Ta4C5 (space group I4/m, tetragonal) by SevenNet-l3i5 (machine-learned potential) -> unit cell volume (Z = 2) 219.9 Å³
SnPtSe4 (space group P2/m, monoclinic) by r²SCAN+rVV10 -> unit cell volume 143.0 Å³, number of atoms in the cell 6
HfZr2SiC4 (space group P3m1, trigonal) by SevenNet-l3i5 (machine-learned potential) -> unit cell volume (Z = 1) 121.1 Å³
Mg2CdZnSe4 (space group I-42m) by MACE-MPA-0 (machine-learned potential) -> unit cell volume 431.3 Å³, number of formula units Z 2, volume per atom 26.96 Å³
Ca2AuAs (space group Fm-3m) by DFT-PBEsol -> unit cell volume 364.7 Å³, number of atoms in the cell 16
Cr5Al (space group P4/mmm, tetragonal) by DFT (r2SCAN) (remark: doubtful) -> unit cell volume 79.29 Å³, number of atoms in the cell 6
Mg2Al3InTe8 (space group Pm, monoclinic) by hybrid DFT (HSE06) -> unit cell volume 468.9 Å³, number of formula units Z 1
Ta4MoWO12 (space group C2/m, monoclinic) by PET-OMat-S (machine-learned potential) -> unit cell volume 443.6 Å³, number of formula units Z 2
AuMgPt4 (space group Pm) by DFT-PBEsol -> unit cell volume 92.62 Å³, number of formula units Z 1
IrPt5Ni3 (space group P31m) by DFT-PBEsol -> unit cell volume 122.3 Å³, number of formula units Z 1
Zr2TiO6 (space group Pbcn) by r²SCAN+rVV10 -> unit cell volume (Z = 4) 389.5 Å³
Mo4CrGe3 (space group I4/mcm) by DFT (r2SCAN) -> unit cell volume 471.0 Å³, number of formula units Z 4, volume per atom 14.72 Å³
HfZr2GeO8 (space group Pmm2) by DFT-PBE -> unit cell volume 135.5 Å³, number of atoms in the cell 12, volume per atom 11.30 Å³
Sc3SiB5 (space group P-62m) by r²SCAN+rVV10 -> unit cell volume 99.00 Å³, number of atoms in the cell 9
TlPbGaBr6 (space group P3, trigonal) by MS2 -> unit cell volume (Z = 1) 304.9 Å³
CuScTi11O24 (space group P-1, triclinic) by r²SCAN+U -> unit cell volume (74 atoms) 849.5 Å³
LiRuZn2 (space group Fm-3m, cubic) by DFT (r2SCAN) -> unit cell volume 211.0 Å³, number of formula units Z 4
Rb3Ba2UTe6 (space group C2/m) by r²SCAN+rVV10 -> unit cell volume 1017 Å³, number of formula units Z 2, volume per atom 42.39 Å³
LiTlBi2 (space group P4/mmm, tetragonal) by r²SCAN+rVV10 -> unit cell volume (Z = 1) 111.8 Å³
Mn2Co3Ni3 (space group P4mm, tetragonal) by DFT-PBE -> unit cell volume (Z = 1) 89.25 Å³
U2Ru3Ga (space group R-3m) by DFT-PBEsol -> unit cell volume (hexagonal axes, 18 atoms) 295.0 Å³, volume per atom 16.39 Å³
AlHI (space group Immm, orthorhombic) by DFT-PBEsol -> unit cell volume 283.1 Å³, number of atoms in the cell 12
HfGeAs2 (space group P4/nmm) by r²SCAN+rVV10 -> unit cell volume (Z = 2) 149.1 Å³
La2FeO4 (space group I4/mmm, tetragonal) by SevenNet-l3i5 (machine-learned potential) -> unit cell volume 202.5 Å³, number of atoms in the cell 14
Mo2In3Sb (space group Fmm2, orthorhombic) by SOGGA11 -> unit cell volume 522.9 Å³, number of formula units Z 4, volume per atom 21.79 Å³
CsNiO2 (space group C2/c, monoclinic) by r²SCAN+U -> unit cell volume (Z = 4) 325.8 Å³
zinc blende beryllium sulphide (space group F-43m, cubic) by DFT (r2SCAN) -> unit cell volume 115.9 Å³, number of atoms in the cell 8
CsK2Tl2H5 (space group C2/m, monoclinic) by hybrid DFT (HSE06) -> unit cell volume (Z = 2) 479.4 Å³
Ag3SnGe4P6 (space group I-42m) by DFT (r2SCAN) -> unit cell volume (Z = 4) 1158 Å³
RbK2LaI6 (space group R3, rhombohedral) by r²SCAN+rVV10 -> unit cell volume (hexagonal axes, 30 atoms) 1479 Å³
HfNbO4 (space group I41md, tetragonal) by DFT (r2SCAN) -> unit cell volume (Z = 4) 295.2 Å³
Au2AsPSe8 (space group C2, monoclinic) by vdW-DF2 -> unit cell volume 729.2 Å³, number of formula units Z 2